Compound  Symmetry  Theory  Result
Ra2TiPoO6  Imm2  r2SCANh  unit cell volume 311.4 Å³; number of atoms in the cell 20; volume per atom 15.57 Å³
CaCuSb  P4/nmm, tetragonal  LDA  unit cell volume (6 atoms) 128.3 Å³